First-principles data

At the r²SCAN level, La3Co3Cu [Cmcm] shows a Fermi-level DOS projected onto La 5d orbitals (per eV per La atom) of 0.57, a Fermi-level DOS projected onto La 4f orbitals (per eV per La atom) of 0.067, a Fermi-level DOS projected onto Co 3d orbitals (per eV per Co atom) of 0.47 and a Fermi-level DOS projected onto Cu 3d orbitals (per eV per Cu atom) of 0.080. At the r²SCAN level, Y₈Ge₅Te [I4̄, no. 82] shows a Fermi-level DOS projected onto Y 4d orbitals (per eV per Y atom) of 0.84, a Fermi-level DOS projected onto Ge 4s orbitals (per eV per Ge atom) of 0.006, a Fermi-level DOS projected onto Ge 4p orbitals (per eV per Ge atom) of 0.086, a Fermi-level DOS projected onto Te 5s orbitals (per eV per Te atom) of 0.007 and a Fermi-level DOS projected onto Te 5p orbitals (per eV per Te atom) of 0.047. According to r²SCAN, Co₁₉Si₈B₄ [C2, no. 5] has a Fermi-level DOS projected onto Co 3d orbitals (per eV per Co atom) of 0.36, a Fermi-level DOS projected onto Si 3p orbitals (per eV per Si atom) of 0.12 and a Fermi-level DOS projected onto B 2p orbitals (per eV per B atom) of 0.089. At the r²SCAN level, YMg₂Cu₃ [P6₃/mmc, no. 194] shows a Fermi-level DOS projected onto Y 4d orbitals (per eV per Y atom) of 1.24 and a Fermi-level DOS projected onto Cu 3d orbitals (per eV per Cu atom) of 0.077. At the r²SCAN level, MoPd2Ge3 [Pmc21] shows a Fermi-level DOS projected onto Mo 4d orbitals (per eV per Mo atom) of 0.66, a Fermi-level DOS projected onto Pd 4d orbitals (per eV per Pd atom) of 0.18, a Fermi-level DOS projected onto Ge 4s orbitals (per eV per Ge atom) of 0.041 and a Fermi-level DOS projected onto Ge 4p orbitals (per eV per Ge atom) of 0.18. According to r²SCAN, Pd₂AuBi₂ [P4/mbm, no. 127] has a Fermi-level DOS projected onto Pd 4d orbitals (per eV per Pd atom) of 0.21, a Fermi-level DOS projected onto Au 5d orbitals (per eV per Au atom) of 0.046, a Fermi-level DOS projected onto Bi 6s orbitals (per eV per Bi atom) of 0.043 and a Fermi-level DOS projected onto Bi 6p orbitals (per eV per Bi atom) of 0.43. At the r²SCAN level, NpPt5Si [P4/mmm] shows a Fermi-level DOS projected onto Np 6d orbitals (per eV per Np atom) of 0.091, a Fermi-level DOS projected onto Np 5f orbitals (per eV per Np atom) of 1.70, a Fermi-level DOS projected onto Pt 5d orbitals (per eV per Pt atom) of 0.12 and a Fermi-level DOS projected onto Si 3p orbitals (per eV per Si atom) of 0.12. According to r²SCAN, BaZn₂Ga [Amm2, no. 38] has a Fermi-level DOS projected onto Ba 5d orbitals (per eV per Ba atom) of 0.76, a Fermi-level DOS projected onto Zn 3d orbitals (per eV per Zn atom) of 0.010, a Fermi-level DOS projected onto Ga 4s orbitals (per eV per Ga atom) of 0.034 and a Fermi-level DOS projected onto Ga 4p orbitals (per eV per Ga atom) of 0.42.